Crystal  Symmetry  Method  Elastic Debye temperature θ_D [K]
GaAlNAs  Cc  PET-OMat-S (machine-learned potential)  474.5